Formula  Symmetry  Case  Theory  Remark  Result
YSc₃O₆  P2₁/m  Sc on the Y site, in the growth limit that most favours this defect  r2SCAN with HSE06 band edges  further charges may be stable  E_f(q = 0, EF = E_VBM) 0.60 eV
V₂O₅ (vanadium pentoxide)  C2/m  Ti-for-vanadium substitution  r2SCAN+rVV10 with HSE06 band edges  -  zero-phonon transition energy for electron capture by the q = 0 defect 1.93 eV